{"formula": "BiZn2ScO6", "sg": "R3", "case": "at 300 K", "xc": "r2SCAN", "a-axis lattice thermal conductivity [W/mK]": 3.4, "κ_L along b [W/mK]": 3.4, "lattice thermal conductivity along the c axis [W/mK]": 3.6}
{"formula": "Ba2CaRe2N6", "sg": "C2/m", "xc": "r2SCAN", "mean Bader effective charge Q_B of Ba [e]": 1.54, "mean Bader effective charge Q_B of Ca [e]": 1.58, "mean Bader effective charge Q_B of Re [e]": 1.71, "mean Bader effective charge Q_B of N [e]": -1.35}
{"formula": "FrMgPO₄·6H₂O", "sg": "F4̄3m, no. 216", "xc": "r2SCAN", "ΔE(VB1–VB2) [eV]": 0.00}
{"formula": "Sn₂Ge₂SeSTe₂", "sg": "Pm, no. 6", "case": "at a pressure of 1 GPa", "xc": "PET-OMat-S (machine-learned potential)", "volume [Å³/atom]": 27}
{"formula": "α-quartz silicon(IV) oxide", "case": "nearest-neighbor Oᵢ–Zr_Si pair", "xc": "HSE06", "remark": "shallow levels aren't counted", "highest stable charge state [e]": 2, "lowest stable charge state q_min [e]": -2}
{"formula": "CsCdAsBr₆", "sg": "P312, no. 149", "xc": "r²SCAN+rVV10", "n(Cs 5p) per atom summed over filled states": 6.0, "Cs 5p-band center vs. VBM (occupied states) [eV]": -6.89, "n(Cd 4d) per atom summed over filled states": 10, "Cd 4d-band center vs. VBM (occupied states) [eV]": -7.16, "n(As 4s) per atom summed over filled states": 2.0, "As 4s-band center vs. VBM (occupied states) [eV]": -9.17}
{"formula": "C₇H₁₁NOS", "sg": "P1̄, no. 2", "xc": "HSE06", "theoretical VBM–CBM gap [eV]": 5.2}
{"formula": "monoclinic lanthanum orthoborate", "case": "holes", "xc": "HSE06 + spin-orbit coupling", "thermoelectric power (TEP) at 600 K with doping of 1e+18 per cubic centimetre [μV/K]": 660, "thermoelectric power (TEP) at 600 K with doping of 1e+19 per cubic centimetre [μV/K]": 462, "thermoelectric power (TEP) at 600 K with doping of 1e+20 per cubic centimetre [μV/K]": 268, "thermoelectric power (TEP) at 600 K with doping of 1e+21 per cubic centimetre [μV/K]": 104}
{"formula": "Sn₂ClF₃", "sg": "P2₁3, no. 198", "xc": "r²SCAN shifted to the HSE06 gap", "photon energy at which the direct absorption coefficient reaches 10 μm⁻¹ [eV]": 4.68, "direct absorption coefficient at 589 nm [per μm]": 0.00, "ideal solar cell efficiency η (thickness L = 0.5 μm, direct absorption) [%]": 0.0}
{"formula": "Ca₃Al₂Hf₂SiO₁₂", "sg": "I4₁/acd, no. 142", "case": "site: Ca2", "xc": "r²SCAN+U ΔSCF, scaled to measurement", "estimated energy of the first Ce³⁺ 4f–5d absorption band [eV]": 2.97}
{"formula": "BiSc(BO₃)₂", "sg": "R3̄, no. 148", "xc": "phonons at Γ and the response to a field (r²SCAN+rVV10)", "AMSET input static dielectric constant ε_0": 19.0, "effective energy of the polar optical phonons [meV]": 53}
{"formula": "Cr₂B₃", "sg": "Cmcm, no. 63", "xc": "r2SCAN", "d ln M/d ln V": 4.15, "bulk modulus (K) [GPa]": 236}